orthorhombic Cu1 Hg1 O4 Pd1 [Imma] | r2SCAN+U | theoretical E_gap: 0.68 eV
orthorhombic Ge1 Se1 Sn1 Te1 [Pmmm], P = 4 GPa | hybrid DFT (HSE06) | theoretical E_gap: 0.00 eV
cubic As1 Na3 S3 [P2_13] | DFT (r2SCAN) | theoretical E_gap: 2.88 eV
tetragonal Bi1 Ga2 Ir4 Nb4 Sb1 [I-4] | hybrid DFT (HSE06) | theoretical E_gap: 1.04 eV
triclinic Cu5 Ir4 Ni1 Pt4 [P1] | hybrid DFT (HSE06) | theoretical E_gap: 0.00 eV
trigonal Br6 Cd1 In1 Rb1 [P312] | hybrid DFT (HSE06) | theoretical E_gap: 3.86 eV
monoclinic Na1 O5 Pb1 V1 [C2/c] | DFT (r2SCAN) | theoretical E_gap: 1.86 eV
C7H6N2S3 [P21/c] | hybrid DFT (HSE06) | theoretical E_gap: 2.24 eV